Computed values

Task: estimate the PET-OMat-S (machine-learned potential) result for Sn₃InAg₂Zr₂ in Fmmm.
Answer: unit cell volume 691.1 Å³, number of formula units Z 4 and volume per atom 21.60 Å³

Task: estimate the DFT-PBEsol result for Co₂CrSi in Fm-3m.
Answer: unit cell volume 173.7 Å³ and number of atoms in the cell 16

Q: What does DFT-PBEsol give for Cu₃CrTe₃Se in R3m?
A: The unit cell volume (hexagonal axes) is 566.7 Å³ and the number of atoms in the cell is 24.

Task: estimate the r2SCAN+D3 result for SiH₃ in P2₁/c.
Answer: unit cell volume (Z = 4) 209.1 Å³